monoclinic CsRbPbZn2S4 in No. 8
functional: PET-OMAD-S (machine-learned potential)
cell volume V: 470.8 Å³
number of atoms in the cell: 18
volume per atom: 26.16 Å³